Mg2SiO4 in Fd-3m, electrons by HSE06 + SOC => Seebeck coefficient at 600 K and a carrier concentration of 1e+18 cm⁻³ -465 μV/K, Seebeck coefficient at 600 K and a carrier concentration of 1e+19 cm⁻³ -270 μV/K, Seebeck coefficient at 600 K and a carrier concentration of 1e+20 cm⁻³ -104 μV/K
orthorhombic InO(OH) in Pmn2$_1$, holes by r2SCAN + SOC => Seebeck coefficient at 600 K and a carrier concentration of 1e+18 cm⁻³ 852 μV/K, Seebeck coefficient at 600 K and a carrier concentration of 1e+19 cm⁻³ 654 μV/K, Seebeck coefficient at 600 K and a carrier concentration of 1e+20 cm⁻³ 457 μV/K, Seebeck coefficient at 600 K and a carrier concentration of 1e+21 cm⁻³ 271 μV/K
AuTe2I in Pmma, orthorhombic, free holes by r2SCAN + SOC (remark: The undoped crystal's own electrons and holes change the coefficient by 10 μV/K or more up to 10²⁰ per cm³ at 300 K, up to 10²⁰ at 600 K and up to 10²⁰ at 900 K, and the second set's often at heavier doping and lower temperature too. Those values hang on the overlap, and on giving electrons and holes the same relaxation time. r2SCAN can close a real gap. HSE06 gives these bands no gap) => Seebeck coefficient at 600 K and a carrier concentration of 1e+18 cm⁻³ 6 μV/K, Seebeck coefficient at 600 K and a carrier concentration of 1e+19 cm⁻³ 7 μV/K, Seebeck coefficient at 600 K and a carrier concentration of 1e+20 cm⁻³ 16 μV/K, Seebeck coefficient at 600 K and a carrier concentration of 1e+21 cm⁻³ 42 μV/K
monoclinic Pb$_4$Zr$_3$TiO$_{12}$ in Cm, electrons by HSE06 + SOC => Seebeck coefficient at 600 K and a carrier concentration of 1e+18 cm⁻³ -532 μV/K, Seebeck coefficient at 600 K and a carrier concentration of 1e+19 cm⁻³ -337 μV/K, Seebeck coefficient at 600 K and a carrier concentration of 1e+20 cm⁻³ -168 μV/K, Seebeck coefficient at 600 K and a carrier concentration of 1e+21 cm⁻³ -57 μV/K
double perovskite Ba$_2$ScNbO$_6$, electrons by r2SCAN + SOC => Seebeck coefficient at 600 K and a carrier concentration of 1e+18 cm⁻³ -724 μV/K, Seebeck coefficient at 600 K and a carrier concentration of 1e+19 cm⁻³ -526 μV/K, Seebeck coefficient at 600 K and a carrier concentration of 1e+20 cm⁻³ -329 μV/K, Seebeck coefficient at 600 K and a carrier concentration of 1e+21 cm⁻³ -144 μV/K
triclinic Ti$_3$O$_5$(SeO$_3$) in P1, holes by HSE06 + SOC => Seebeck coefficient at 600 K and a carrier concentration of 1e+18 cm⁻³ 758 μV/K, Seebeck coefficient at 600 K and a carrier concentration of 1e+19 cm⁻³ 560 μV/K, Seebeck coefficient at 600 K and a carrier concentration of 1e+20 cm⁻³ 362 μV/K, Seebeck coefficient at 600 K and a carrier concentration of 1e+21 cm⁻³ 165 μV/K
monoclinic GeP$_7$ in P2$_1$/c, electrons by r2SCAN + SOC (remark: The undoped crystal's own electrons and holes change the coefficient by 10 μV/K or more up to 10¹⁹ per cm³ at 900 K, and the second set's often at heavier doping and lower temperature too. Those values hang on the gap, and on giving electrons and holes the same relaxation time. r2SCAN usually makes a gap too narrow. HSE06 gives these bands a gap of 1.12 eV) => Seebeck coefficient at 600 K and a carrier concentration of 1e+18 cm⁻³ -649 μV/K, Seebeck coefficient at 600 K and a carrier concentration of 1e+19 cm⁻³ -460 μV/K, Seebeck coefficient at 600 K and a carrier concentration of 1e+20 cm⁻³ -266 μV/K, Seebeck coefficient at 600 K and a carrier concentration of 1e+21 cm⁻³ -105 μV/K
tetragonal Ta$_2$Rh$_2$InSb in I$\bar{4}$2d, holes by r2SCAN + SOC (remark: The undoped crystal's own electrons and holes change the coefficient by 10 μV/K or more up to 10¹⁹ per cm³ at 900 K, and the second set's often at heavier doping and lower temperature too. Those values hang on the gap, and on giving electrons and holes the same relaxation time. HSE06 gives these bands a gap of 1.21 eV) => Seebeck coefficient at 600 K and a carrier concentration of 1e+18 cm⁻³ 606 μV/K, Seebeck coefficient at 600 K and a carrier concentration of 1e+19 cm⁻³ 410 μV/K, Seebeck coefficient at 600 K and a carrier concentration of 1e+20 cm⁻³ 226 μV/K, Seebeck coefficient at 600 K and a carrier concentration of 1e+21 cm⁻³ 104 μV/K
triclinic Y$_4$Zr$_3$O$_{12}$ in P$\bar{1}$, electrons by HSE06 + SOC => Seebeck coefficient at 600 K and a carrier concentration of 1e+18 cm⁻³ -680 μV/K, Seebeck coefficient at 600 K and a carrier concentration of 1e+19 cm⁻³ -482 μV/K, Seebeck coefficient at 600 K and a carrier concentration of 1e+20 cm⁻³ -287 μV/K, Seebeck coefficient at 600 K and a carrier concentration of 1e+21 cm⁻³ -113 μV/K
monoclinic HfS$_3$ in P2$_1$/m, holes by r2SCAN + SOC => Seebeck coefficient at 600 K and a carrier concentration of 1e+18 cm⁻³ 703 μV/K, Seebeck coefficient at 600 K and a carrier concentration of 1e+19 cm⁻³ 505 μV/K, Seebeck coefficient at 600 K and a carrier concentration of 1e+20 cm⁻³ 310 μV/K, Seebeck coefficient at 600 K and a carrier concentration of 1e+21 cm⁻³ 138 μV/K
tetragonal LiBa$_4$CuO$_4$(CO$_3$)$_2$ in I$\bar{4}$2m, holes by r2SCAN + SOC (remark: The undoped crystal's own electrons and holes change the coefficient by 10 μV/K or more up to 10¹⁸ per cm³ at 900 K, and the second set's often at heavier doping and lower temperature too. Those values hang on the gap, and on giving electrons and holes the same relaxation time. r2SCAN usually makes a gap too narrow. HSE06 gives these bands a gap of 2.69 eV) => Seebeck coefficient at 600 K and a carrier concentration of 1e+18 cm⁻³ 686 μV/K, Seebeck coefficient at 600 K and a carrier concentration of 1e+19 cm⁻³ 488 μV/K, Seebeck coefficient at 600 K and a carrier concentration of 1e+20 cm⁻³ 290 μV/K, Seebeck coefficient at 600 K and a carrier concentration of 1e+21 cm⁻³ 99 μV/K
CaP2 in P21/c, holes by HSE06 + SOC => Seebeck coefficient at 600 K and a carrier concentration of 1e+18 cm⁻³ 561 μV/K, Seebeck coefficient at 600 K and a carrier concentration of 1e+19 cm⁻³ 364 μV/K, Seebeck coefficient at 600 K and a carrier concentration of 1e+20 cm⁻³ 180 μV/K, Seebeck coefficient at 600 K and a carrier concentration of 1e+21 cm⁻³ 66 μV/K
orthorhombic Ti$_3$Sn$_2$O$_{10}$ in Cmm2, electrons by HSE06 + SOC => Seebeck coefficient at 600 K and a carrier concentration of 1e+18 cm⁻³ -599 μV/K, Seebeck coefficient at 600 K and a carrier concentration of 1e+19 cm⁻³ -402 μV/K, Seebeck coefficient at 600 K and a carrier concentration of 1e+20 cm⁻³ -213 μV/K, Seebeck coefficient at 600 K and a carrier concentration of 1e+21 cm⁻³ -86 μV/K
Cs2NaInF6 in Fm-3m, electrons by HSE06 + SOC => Seebeck coefficient at 600 K and a carrier concentration of 1e+18 cm⁻³ -505 μV/K, Seebeck coefficient at 600 K and a carrier concentration of 1e+19 cm⁻³ -309 μV/K, Seebeck coefficient at 600 K and a carrier concentration of 1e+20 cm⁻³ -132 μV/K
cubic Ba$_2$InNbO$_6$ in Fm$\bar{3}$m, electrons by HSE06 + SOC => Seebeck coefficient at 600 K and a carrier concentration of 1e+18 cm⁻³ -810 μV/K, Seebeck coefficient at 600 K and a carrier concentration of 1e+19 cm⁻³ -612 μV/K, Seebeck coefficient at 600 K and a carrier concentration of 1e+20 cm⁻³ -414 μV/K, Seebeck coefficient at 600 K and a carrier concentration of 1e+21 cm⁻³ -218 μV/K
NbIrGe in Pnma, electrons by r2SCAN + SOC (remark: The undoped crystal's own electrons and holes change the coefficient by 10 μV/K or more up to 10²¹ per cm³ at 300 K, up to 10²¹ at 600 K and up to 10²¹ at 900 K, and the second set's often at heavier doping and lower temperature too. Those values, of which some even have their sign reversed, hang on the overlap, and on giving electrons and holes the same relaxation time) => Seebeck coefficient at 600 K and a carrier concentration of 1e+18 cm⁻³ -1 μV/K, Seebeck coefficient at 600 K and a carrier concentration of 1e+19 cm⁻³ -1 μV/K, Seebeck coefficient at 600 K and a carrier concentration of 1e+20 cm⁻³ -2 μV/K, Seebeck coefficient at 600 K and a carrier concentration of 1e+21 cm⁻³ -9 μV/K
monoclinic SrPt$_4$P$_6$ in C2/c, holes by HSE06 + SOC => Seebeck coefficient at 600 K and a carrier concentration of 1e+18 cm⁻³ 646 μV/K, Seebeck coefficient at 600 K and a carrier concentration of 1e+19 cm⁻³ 449 μV/K, Seebeck coefficient at 600 K and a carrier concentration of 1e+20 cm⁻³ 254 μV/K, Seebeck coefficient at 600 K and a carrier concentration of 1e+21 cm⁻³ 87 μV/K
triclinic CaHPO$_4$ in P1, electrons by HSE06 + SOC => Seebeck coefficient at 600 K and a carrier concentration of 1e+18 cm⁻³ -498 μV/K, Seebeck coefficient at 600 K and a carrier concentration of 1e+19 cm⁻³ -302 μV/K, Seebeck coefficient at 600 K and a carrier concentration of 1e+20 cm⁻³ -128 μV/K
Cd4TeSe2S in I-42m, electrons by HSE06 + SOC => Seebeck coefficient at 600 K and a carrier concentration of 1e+18 cm⁻³ -316 μV/K, Seebeck coefficient at 600 K and a carrier concentration of 1e+19 cm⁻³ -140 μV/K, Seebeck coefficient at 600 K and a carrier concentration of 1e+20 cm⁻³ -43 μV/K
chalcopyrite CuAlSe$_2$, holes by r2SCAN + SOC => Seebeck coefficient at 600 K and a carrier concentration of 1e+18 cm⁻³ 679 μV/K, Seebeck coefficient at 600 K and a carrier concentration of 1e+19 cm⁻³ 482 μV/K, Seebeck coefficient at 600 K and a carrier concentration of 1e+20 cm⁻³ 296 μV/K, Seebeck coefficient at 600 K and a carrier concentration of 1e+21 cm⁻³ 150 μV/K
rhombohedral CaZr(BO$_3$)$_2$ in R$\bar{3}$, electrons by r2SCAN + SOC => Seebeck coefficient at 600 K and a carrier concentration of 1e+18 cm⁻³ -763 μV/K, Seebeck coefficient at 600 K and a carrier concentration of 1e+19 cm⁻³ -565 μV/K, Seebeck coefficient at 600 K and a carrier concentration of 1e+20 cm⁻³ -367 μV/K, Seebeck coefficient at 600 K and a carrier concentration of 1e+21 cm⁻³ -175 μV/K
pyrite-type PtBi$_2$ in Pa$\bar{3}$, electrons by r2SCAN + SOC (remark: The undoped crystal's own electrons and holes change the coefficient by 10 μV/K or more up to 10²¹ per cm³ at 300 K, up to 10²¹ at 600 K and up to 10²¹ at 900 K, and the second set's often at heavier doping and lower temperature too. Those values, of which some even have their sign reversed, hang on the overlap, and on giving electrons and holes the same relaxation time. HSE06 gives these bands no gap) => Seebeck coefficient at 600 K and a carrier concentration of 1e+18 cm⁻³ 12 μV/K, Seebeck coefficient at 600 K and a carrier concentration of 1e+19 cm⁻³ 11 μV/K, Seebeck coefficient at 600 K and a carrier concentration of 1e+20 cm⁻³ 8 μV/K, Seebeck coefficient at 600 K and a carrier concentration of 1e+21 cm⁻³ -28 μV/K
rhombohedral LaOF in R-3m, holes by r2SCAN + SOC => Seebeck coefficient at 600 K and a carrier concentration of 1e+18 cm⁻³ 760 μV/K, Seebeck coefficient at 600 K and a carrier concentration of 1e+19 cm⁻³ 562 μV/K, Seebeck coefficient at 600 K and a carrier concentration of 1e+20 cm⁻³ 364 μV/K, Seebeck coefficient at 600 K and a carrier concentration of 1e+21 cm⁻³ 166 μV/K
orthorhombic Bi$_3$NbO$_7$ in C222$_1$, electrons by HSE06 + SOC => Seebeck coefficient at 600 K and a carrier concentration of 1e+18 cm⁻³ -636 μV/K, Seebeck coefficient at 600 K and a carrier concentration of 1e+19 cm⁻³ -440 μV/K, Seebeck coefficient at 600 K and a carrier concentration of 1e+20 cm⁻³ -258 μV/K, Seebeck coefficient at 600 K and a carrier concentration of 1e+21 cm⁻³ -115 μV/K